With r2SCAN meta-GGA, we obtain for Y2Mo4Ga3C3 (C2/c) a principal EFG component Vzz at the Y site of -2.35 ×10²¹ V/m² and an electric field gradient asymmetry η at the yttrium nucleus of 0.66.
Calculations on La2Au3Al (Pmm2) with r2SCAN meta-GGA yield a principal EFG component Vzz at the Al site of 3.84 ×10²¹ V/m², an electric field gradient asymmetry η at the aluminum nucleus of 0.15, a modulus of the aluminum nuclear quadrupole coupling e²Qq/h of 13.6 MHz and a highest zero-field quadrupole resonance frequency of the Al nuclei of 4.06 MHz.
With r2SCAN+rVV10, we obtain for Ag2MnGeTe4 (I-42m, tetragonal) a principal EFG component Vzz at the Ag site of -2.57 ×10²¹ V/m², an electric field gradient asymmetry η at the silver nucleus of 0.02, a principal EFG component Vzz at the Mn site of 2.66 ×10²¹ V/m², an electric field gradient asymmetry η at the manganese nucleus of 0.01, a modulus of the manganese nuclear quadrupole coupling e²Qq/h of 21.2 MHz and a highest zero-field quadrupole resonance frequency of the Mn nuclei of 6.36 MHz.
With r2SCAN meta-GGA, we obtain for KAgSO4 (P31c, trigonal) a principal EFG component Vzz at the K site of -1.96 ×10²¹ V/m², an electric field gradient asymmetry η at the potassium nucleus of 0.00, a modulus of the potassium nuclear quadrupole coupling e²Qq/h of 2.85 MHz, a highest zero-field quadrupole resonance frequency of the K nuclei of 1.43 MHz, a principal EFG component Vzz at the Ag site of 9.39 ×10²¹ V/m² and an electric field gradient asymmetry η at the silver nucleus of 0.00.
With r2SCAN meta-GGA, we obtain for CsLu2Cu3Se5 (Cmcm, orthorhombic) a principal EFG component Vzz at the Cs site of 8.45 ×10²¹ V/m², an electric field gradient asymmetry η at the cesium nucleus of 0.50, a modulus of the cesium nuclear quadrupole coupling e²Qq/h of 0.701 MHz, a highest zero-field quadrupole resonance frequency of the Cs nuclei of 0.146 MHz, a principal EFG component Vzz at the Lu site of -5.94 ×10²¹ V/m² and an electric field gradient asymmetry η at the lutetium nucleus of 0.44.
With r2SCAN+rVV10, we obtain for NaLi2PuBi2 (P-3m1, trigonal) a principal EFG component Vzz at the Na site of -0.15 ×10²¹ V/m², an electric field gradient asymmetry η at the sodium nucleus of 0.07, a modulus of the sodium nuclear quadrupole coupling e²Qq/h of 0.377 MHz, a highest zero-field quadrupole resonance frequency of the Na nuclei of 0.189 MHz, a principal EFG component Vzz at the Li site of 0.04 ×10²¹ V/m² and an electric field gradient asymmetry η at the lithium nucleus of 0.00.
Calculations on Ag2Au4Ga (C2/m, monoclinic) with r2SCAN meta-GGA yield a principal EFG component Vzz at the Ag site of -3.73 ×10²¹ V/m², an electric field gradient asymmetry η at the silver nucleus of 0.27, a principal EFG component Vzz at the Ga site of -6.40 ×10²¹ V/m², an electric field gradient asymmetry η at the gallium nucleus of 0.34, a modulus of the gallium nuclear quadrupole coupling e²Qq/h of 26.4 MHz and a highest zero-field quadrupole resonance frequency of the Ga nuclei of 13.5 MHz.
Calculations on CaSnB2S6 (R-3, rhombohedral) with r2SCAN meta-GGA yield a principal EFG component Vzz at the Ca site of -1.79 ×10²¹ V/m², an electric field gradient asymmetry η at the calcium nucleus of 0.00, a modulus of the calcium nuclear quadrupole coupling e²Qq/h of 1.77 MHz, a highest zero-field quadrupole resonance frequency of the Ca nuclei of 0.379 MHz, a principal EFG component Vzz at the Sn site of -0.078 ×10²¹ V/m² and an electric field gradient asymmetry η at the tin nucleus of 0.00.
Calculations on Ti2Ir5Ge (Pbam) with r2SCAN meta-GGA yield a principal EFG component Vzz at the Ti site of -1.47 ×10²¹ V/m², an electric field gradient asymmetry η at the titanium nucleus of 0.23, a modulus of the titanium nuclear quadrupole coupling e²Qq/h of 8.79 MHz, a highest zero-field quadrupole resonance frequency of the Ti nuclei of 1.87 MHz, a principal EFG component Vzz at the Ge site of 6.15 ×10²¹ V/m² and an electric field gradient asymmetry η at the germanium nucleus of 0.92.
Calculations on BaAuSnTe3 (P2_1/m, monoclinic) with r2SCAN+rVV10 yield a principal EFG component Vzz at the Ba site of -4.01 ×10²¹ V/m², an electric field gradient asymmetry η at the barium nucleus of 0.09, a modulus of the barium nuclear quadrupole coupling e²Qq/h of 22.9 MHz, a highest zero-field quadrupole resonance frequency of the Ba nuclei of 11.5 MHz, a principal EFG component Vzz at the Sn site of -3.60 ×10²¹ V/m² and an electric field gradient asymmetry η at the tin nucleus of 0.54.
Calculations on LiCdSbF6 (P312) with r2SCAN meta-GGA yield a principal EFG component Vzz at the Sb site of -1.17 ×10²¹ V/m², an electric field gradient asymmetry η at the antimony nucleus of 0.00, a modulus of the antimony nuclear quadrupole coupling e²Qq/h of 15.3 MHz, a highest zero-field quadrupole resonance frequency of the Sb nuclei of 4.60 MHz, a principal EFG component Vzz at the F site of 7.27 ×10²¹ V/m² and an electric field gradient asymmetry η at the fluorine nucleus of 0.72.
Calculations on CaLaNS (R3m) with r2SCAN meta-GGA yield a principal EFG component Vzz at the Ca site of -0.24 ×10²¹ V/m², an electric field gradient asymmetry η at the calcium nucleus of 0.00, a modulus of the calcium nuclear quadrupole coupling e²Qq/h of 0.242 MHz, a highest zero-field quadrupole resonance frequency of the Ca nuclei of 0.052 MHz, a principal EFG component Vzz at the La site of 6.64 ×10²¹ V/m² and an electric field gradient asymmetry η at the lanthanum nucleus of 0.00.